[r2SCAN] Am2 Ba4 In2 O11 in Amm2: E_above_hull = 28 meV atom⁻¹, cohesion energy = 5.26 eV per atom, ρ = 7.51 g cm⁻³, ΔE_f with SOC = -2.734 eV per atom
[r2SCAN] 1T-palladium diselenide in P-3m1: modulus of elasticity in shear = 24 GPa, modulus of elasticity in tension = 61 GPa
[r2SCAN+rVV10] Hf3TiTe8 in R-3m: average volume per atom = 31 Å3/atom
[r2SCAN] VRh2Pt in P4/mmm: imaginary part of the interband dielectric function at 3 eV = 23, imaginary part of the interband dielectric function at 5 eV = 5.8
[PET-OMAD-S (machine-learned potential)] B4 Hf3 in Immm: formation enthalpy = -0.9 eV per atom
[r2SCAN] Cu1 Rh1 Zr1 in Cmcm: elastic tensor component C11 = 235 GPa, elastic tensor component C12 = 134 GPa, elastic tensor component C13 = 143 GPa, elastic tensor component C22 = 223 GPa, elastic tensor component C23 = 131 GPa, elastic tensor component C33 = 240 GPa
[r2SCAN+rVV10] NH₄F·NH₃ in Pca2₁: elastic tensor component C11 = 31.8 GPa, elastic tensor component C12 = 19.6 GPa, elastic tensor component C13 = 21.4 GPa, elastic tensor component C22 = 27.8 GPa, elastic tensor component C23 = 19.3 GPa, elastic tensor component C33 = 32.8 GPa
[r2SCAN+rVV10] Co2 Nb4 S13 in C2/m: exfoliation energy normalised by in-plane area = 21.3 meV/Å^2, exfoliation energy without dispersion correction = 4.36 meV/Å^2
[r2SCAN with spin–orbit coupling] Ge2 Rh1 Y1 in Immm (remark: The undoped crystal's own electrons and holes change the coefficient by 10 μV/K or more up to 10²¹ per cm³ at 300 K, up to 10²¹ at 600 K and up to 10²¹ at 900 K, and the second set's often at heavier doping and lower temperature too. Those values, of which some even have their sign reversed, hang on the overlap, and on giving electrons and holes the same relaxation time): undoped conductivity σ along lattice vector a divided by scattering time τ at room temperature = 460 ×10¹⁸ per Ω m s, undoped conductivity σ along lattice vector a divided by scattering time τ at 600 K = 460 ×10¹⁸ per Ω m s, undoped conductivity σ along lattice vector a divided by scattering time τ at 900 K = 460 ×10¹⁸ per Ω m s, σ_b/τ (undoped, 300 K) = 70 ×10¹⁸ per Ω m s, σ_b/τ (undoped, 600 K) = 72 ×10¹⁸ per Ω m s, σ_b/τ (undoped, 900 K) = 77 ×10¹⁸ per Ω m s
[r2SCAN] CuPO3F in P-1, (011) surface, ending in F over O: azimuthally averaged tensile surface stress = 0.1 N/m
[r2SCAN with HSE06 band edges] zinc thiogallate (ZnGa₂S₄) in P-42m, Li substituting for Zn, in the growth that favours it most (remark: further charges may be stable): midgap formation energy = 0.30 eV
[r2SCAN] BaRhGa2 in Cmcm: ρ × λ (worst axis) = 31.1 ×10⁻¹⁶ Ω m²